Crystal; Space group; Method; Hyperbolic bandwidth [eV]; Mean imaginary part of the interband dielectric function from 800 to 2500 nm
MgNiAl4; #51; r2SCAN; 0.00; 44